Compound	Symmetry	Theory	Density of states within about 0.2 eV of the Fermi level [states/eV per atom]
monoclinic Pd<sub>3</sub>PtIn<sub>4</sub>	Pm	HSE06	0.287